Computed values

Within r2SCAN, the V-Ni-Cu compound VNi4Cu3 [I4/mmm] is found to have a field gradient Vzz (V) of -0.92 ×10²¹ V/m², a field gradient's asymmetry (V) of 0.00, a quadrupole coupling size (V) of 1.15 MHz, a highest NQR line (V) of 0.247 MHz, a field gradient Vzz (Ni) of -2.52 ×10²¹ V/m² and a field gradient's asymmetry (Ni) of 0.35.
the Ba-Mg-Ga compound Ba4MgGa3 [Pmm2] was studied in r2SCAN, where its field gradient Vzz (Mg) equals -2.52 ×10²¹ V/m², its field gradient's asymmetry (Mg) equals 0.21, its quadrupole coupling size (Mg) equals 12.1 MHz and its highest NQR line (Mg) equals 3.60 MHz.
scandium nickel phosphide (ScNiP2) [P4/nmm] was studied in r2SCAN, where its field gradient Vzz (Sc) equals -0.51 ×10²¹ V/m², its field gradient's asymmetry (Sc) equals 0.00, its quadrupole coupling size (Sc) equals 2.73 MHz, its highest NQR line (Sc) equals 0.586 MHz, its field gradient Vzz (Ni) equals 3.43 ×10²¹ V/m² and its field gradient's asymmetry (Ni) equals 0.00.
Within r2SCAN, YZrMn4Ge4 [P4/mmm] is found to have a field gradient Vzz (Y) of -0.67 ×10²¹ V/m², a field gradient's asymmetry (Y) of 0.00, a field gradient Vzz (Zr) of -2.98 ×10²¹ V/m², a field gradient's asymmetry (Zr) of 0.00, a quadrupole coupling size (Zr) of 12.7 MHz and a highest NQR line (Zr) of 3.80 MHz.
Within r²SCAN+U, bismuth titanium tungsten oxide (BiTiWO6) [C2] is found to have a field gradient Vzz (Bi) of -7.05 ×10²¹ V/m², a field gradient's asymmetry (Bi) of 0.37, a quadrupole coupling size (Bi) of 71.9 MHz and a highest NQR line (Bi) of 11.8 MHz.
Within r2SCAN, Y2GaSi2 [P4/mbm] is found to have a field gradient Vzz (Y) of 6.02 ×10²¹ V/m², a field gradient's asymmetry (Y) of 0.55, a field gradient Vzz (Ga) of -4.95 ×10²¹ V/m², a field gradient's asymmetry (Ga) of 0.00, a quadrupole coupling size (Ga) of 20.5 MHz and a highest NQR line (Ga) of 10.2 MHz.
YVMnSi2 [I-4m2] was studied in r2SCAN, where its field gradient Vzz (Y) equals -2.65 ×10²¹ V/m², its field gradient's asymmetry (Y) equals 0.00, its field gradient Vzz (V) equals -0.57 ×10²¹ V/m², its field gradient's asymmetry (V) equals 0.00, its quadrupole coupling size (V) equals 0.718 MHz and its highest NQR line (V) equals 0.154 MHz.
Within r2SCAN, Cr5Al [Cmmm] is found to have a field gradient Vzz (Al) of 0.47 ×10²¹ V/m², a field gradient's asymmetry (Al) of 0.92, a quadrupole coupling size (Al) of 1.68 MHz and a highest NQR line (Al) of 0.450 MHz.
Within r2SCAN, the Y-Mg-Pd compound Y2MgPd2 [Immm] is found to have a field gradient Vzz (Pd) of 9.70 ×10²¹ V/m², a field gradient's asymmetry (Pd) of 0.48, a quadrupole coupling size (Pd) of 155 MHz and a highest NQR line (Pd) of 44.6 MHz.
TiRhIr6 [Fm-3m] was studied in r2SCAN, where its field gradient Vzz (Ti) equals 0.00 ×10²¹ V/m² and its field gradient Vzz (Rh) equals 0.00 ×10²¹ V/m².
cesium rubidium niobium telluride (Cs2RbNbTe4) [I-42m] was studied in r²SCAN+rVV10, where its field gradient Vzz (Te) equals 3.84 ×10²¹ V/m² and its field gradient's asymmetry (Te) equals 0.16.
Fe2Ga [P63/mmc] was studied in r2SCAN, where its field gradient Vzz (Ga) equals 1.93 ×10²¹ V/m², its field gradient's asymmetry (Ga) equals 0.00, its quadrupole coupling size (Ga) equals 7.98 MHz and its highest NQR line (Ga) equals 3.99 MHz.
the Ba-Au-Al-Sn compound Ba2Au4AlSn3 [P-4m2] was studied in r2SCAN, where its field gradient Vzz (Ba) equals 2.40 ×10²¹ V/m², its field gradient's asymmetry (Ba) equals 0.72, its quadrupole coupling size (Ba) equals 13.7 MHz, its highest NQR line (Ba) equals 7.40 MHz, its field gradient Vzz (Al) equals -1.26 ×10²¹ V/m² and its field gradient's asymmetry (Al) equals 0.00.
Within r²SCAN+rVV10, C13H24N2O [P2/c] is found to have a field gradient Vzz (O) of 11.8 ×10²¹ V/m², a field gradient's asymmetry (O) of 0.99, a quadrupole coupling size (O) of 7.29 MHz, a highest NQR line (O) of 1.93 MHz, a field gradient Vzz (N) of -9.36 ×10²¹ V/m² and a field gradient's asymmetry (N) of 0.24.
Within r2SCAN, the Sc-Ag-Ga-Al compound Sc4AgGaAl2 [R-3m] is found to have a field gradient Vzz (Ag) of 0.31 ×10²¹ V/m², a field gradient's asymmetry (Ag) of 0.00, a field gradient Vzz (Ga) of -0.55 ×10²¹ V/m², a field gradient's asymmetry (Ga) of 0.00, a quadrupole coupling size (Ga) of 2.27 MHz and a highest NQR line (Ga) of 1.14 MHz.
Within r2SCAN, scandium hafnium zirconium nitride (ScHfZr2N) [P4/mmm] is found to have a field gradient Vzz (N) of -1.25 ×10²¹ V/m², a field gradient's asymmetry (N) of 0.00, a quadrupole coupling size (N) of 0.618 MHz and a highest NQR line (N) of 0.463 MHz.